HfZr2CN2 (P-3m1)
functional: PW91
unit cell volume: 74.05 Å³
number of formula units Z: 1

Ga3AsN2 (Cmc2_1)
functional: DFT-r2SCAN
unit cell volume (Z = 4): 344.9 Å³

LaGaOSe2 (Aem2)
functional: SevenNet-0+D3(BJ) (machine-learned potential)
unit cell volume (Z = 4): 421.4 Å³

BaB4Se7 (Pmn2_1)
functional: DFT-r2SCAN
unit cell volume (24 atoms): 477.4 Å³
volume per atom: 19.89 Å³

Cs2Te (Pnma)
functional: r2SCAN+rVV10
unit cell volume: 582.5 Å³
number of formula units Z: 4
volume per atom: 48.54 Å³

spinel MgCo2O4
functional: r2SCAN+U
unit cell volume: 529.2 Å³
number of atoms in the cell: 56

Na2CdCl4 (Pbam)
functional: PET-MAD-S 1.6 (machine-learned potential)
unit cell volume: 329.5 Å³
number of formula units Z: 2

Ca4PSe2Br (P2/m)
functional: r2SCAN+rVV10
unit cell volume (Z = 1): 207.2 Å³